Formula  Space group  Case  Theory  Remark  Result
lithium plutonium arsenide LiPuAs2  P2_1/m  -  r²SCAN  -  formation energy -1.01 eV per atom
baddeleyite (zirconia)  -  fluorine-scandium pair (F_i–Sc_Zr)  HSE06  Sc_Zr–F_i can rearrange into a lower defect; F_i can rearrange into a lower defect  binding energy (positive if they attract) (Sc_Zr(-1) + F_i(-1) → Sc_Zr–F_i(-2)) -0.08 eV
MgAu2HF11  P2_1/c  -  r2SCAN + spin-orbit coupling  -  valence spin splitting 0.00 meV; valence spin splitting coefficient α 0.00 eV Å; conduction spin splitting 0.00 meV; conduction spin splitting coefficient α 0.00 eV Å
Mg(BH4)2  P42nm  electrons  HSE06 + spin-orbit coupling  -  highest power factor over relaxation time (300 K) 3.3 ×10¹⁰ W/(m K² s); highest power factor over relaxation time (600 K) 9.1 ×10¹⁰ W/(m K² s); highest power factor over relaxation time (900 K) 17 ×10¹⁰ W/(m K² s)